[HSE06] Sc2Te1.875S1.125 (Fddd, orthorhombic), substitutionally disordered alloy: gaps to the conduction edge at other points (zone-boundary point k = (0, 1, 0)) = 0.83 eV
[PBEsol] tetragonal Cu2ScInO2Te2 (P4mm, tetragonal): lowest optical phonon at the zone centre (negative if imaginary) = 33.06 cm⁻¹